First-principles data

CaTaO2N (Pmc21); DFT (r2SCAN) (remark: without LO-TO splitting); top zone-centre optical mode: 972 cm⁻¹
tungsten aluminum oxide (WAlO₄) (Cmmm, no. 65); DFT (PBEsol) (remark: without LO-TO splitting); top zone-centre optical mode: 870 cm⁻¹
Pb3HgTe4 (P4/mmm); PET-MAD-S 1.6 (machine-learned potential) (remark: without LO-TO splitting); top zone-centre optical mode: 112 cm⁻¹
SrZn(SeO₃)₂ (P2₁/c, no. 14); DFT (r2SCAN) (remark: without LO-TO splitting); top zone-centre optical mode: 868 cm⁻¹